| compound | symmetry | functional | result |
|---|---|---|---|
| tetragonal WInMnO6 | P42nm, no. 102 | r2SCAN+U | quadrupole coupling size (In) 50.5 MHz; highest NQR line (In) 8.09 MHz; field gradient Vzz (W) -19.1 ×10²¹ V/m²; field gradient's asymmetry (W) 0.48 |
| orthorhombic NiTaB2 | Pnma, no. 62 | r2SCAN meta-GGA | quadrupole coupling size (Ni) 9.65 MHz; highest NQR line (Ni) 5.43 MHz |
| trigonal Cu2Mg2Ca3Sb4 | P-3m1, no. 164 | r2SCAN+rVV10 | quadrupole coupling size (Cu) 31.4 MHz; highest NQR line (Cu) 15.7 MHz |
| orthorhombic NbMgB4 | Immm, no. 71 | r2SCAN meta-GGA | quadrupole coupling size (Nb) 25.9 MHz; highest NQR line (Nb) 4.29 MHz; field gradient Vzz (B) 0.85 ×10²¹ V/m²; field gradient's asymmetry (B) 0.34; quadrupole coupling size (B) 0.832 MHz; highest NQR line (B) 0.424 MHz |